Calculated properties

r2SCAN+rVV10 gives GeAs4Te7 (space group P-3m1) a ⟨V_Bader⟩(Ge) of 19.3 Å³, a ⟨V_Bader⟩(As) of 20.7 Å³ and a ⟨V_Bader⟩(Te) of 33.1 Å³. r2SCAN+rVV10 predicts that Rb2CdCl3F (space group Immm) has a ⟨V_Bader⟩(Rb) of 27.6 Å³, a ⟨V_Bader⟩(Cd) of 14.8 Å³, a ⟨V_Bader⟩(Cl) of 33.1 Å³ and a ⟨V_Bader⟩(F) of 16.8 Å³. r2SCAN+rVV10 predicts that C15H16N2O4 (space group P-1) has a ⟨V_Bader⟩(C) of 9.2 Å³, a ⟨V_Bader⟩(H) of 5.1 Å³, a ⟨V_Bader⟩(O) of 16.8 Å³ and a ⟨V_Bader⟩(N) of 15.3 Å³. r2SCAN+rVV10 predicts that Cs2BrF (space group P4/nmm) has a ⟨V_Bader⟩(Cs) of 38.5 Å³, a ⟨V_Bader⟩(Br) of 50.6 Å³ and a ⟨V_Bader⟩(F) of 17.0 Å³. r2SCAN meta-GGA gives La7Pd2S2 (space group Imm2) a ⟨V_Bader⟩(La) of 28.0 Å³, a ⟨V_Bader⟩(Pd) of 31.9 Å³ and a ⟨V_Bader⟩(S) of 27.9 Å³. r2SCAN meta-GGA gives Sc11Ir4In9 (space group Cmmm) a ⟨V_Bader⟩(Sc) of 12.1 Å³, a ⟨V_Bader⟩(Ir) of 26.8 Å³ and a ⟨V_Bader⟩(In) of 28.5 Å³. r2SCAN meta-GGA gives CuCdF5 (space group P-1) a ⟨V_Bader⟩(Cu) of 7.0 Å³, a ⟨V_Bader⟩(Cd) of 14.0 Å³ and a ⟨V_Bader⟩(F) of 14.2 Å³. r2SCAN meta-GGA gives CaCu (space group P21/m) a ⟨V_Bader⟩(Ca) of 16.3 Å³ and a ⟨V_Bader⟩(Cu) of 30.8 Å³.